With r2SCAN, we obtain for Fr2KYbF6 (Fm-3m, no. 225) a volume per atom of 21.1 Å3/atom.